Calculated properties

Within r²SCAN+D4, wurtzite MgTe is found to have a conventional cell volume of 133.4 Å³, a number of formula units Z of 2 and a volume per atom of 33.35 Å³.
Within r²SCAN, AlIn3As3P [No. 156] is found to have a conventional cell volume of 210.5 Å³ and a number of formula units Z of 1.
Within PBE, Th2O9As2 [No. 12] is found to have a conventional cell volume of 472.2 Å³ and a number of formula units Z of 2.
Mo2Zn3N4 [No. 164] was studied in r²SCAN, where its conventional cell volume equals 95.58 Å³ and its number of atoms in the cell equals 9.
TiBaO3 [No. 87] was studied in MACE-MPA-0 (machine-learned potential), where its conventional cell volume equals 630.8 Å³ and its number of formula units Z equals 8.
Within PBE, GeBi2Se2Te2 [No. 119] is found to have a conventional cell volume of 443.7 Å³, a number of atoms in the cell of 14 and a volume per atom of 31.69 Å³.
LiThFeH5 [C2221] was studied in r²SCAN, where its conventional cell volume equals 311.0 Å³ and its number of formula units Z equals 4.
Within BLYP+D3, Mg2PbSeTe2 [No. 44] is found to have a conventional cell volume of 424.6 Å³ and a number of atoms in the cell of 12.
Within LDA, YLiTe2 [No. 160] is found to have a conventional cell volume (hexagonal axes) of 411.1 Å³ and a number of atoms in the cell of 12.
Fe4Ta5P4 [No. 87] was studied in PBE, where its conventional cell volume equals 344.5 Å³, its number of formula units Z equals 2 and its volume per atom equals 13.25 Å³.
TlSe-type InGaTe2 [I4/mcm] was studied in r²SCAN, where its conventional cell volume (16 atoms) equals 494.4 Å³.
Within r²SCAN, Ag2GeO3 [No. 19] is found to have a conventional cell volume of 343.7 Å³ and a number of atoms in the cell of 24.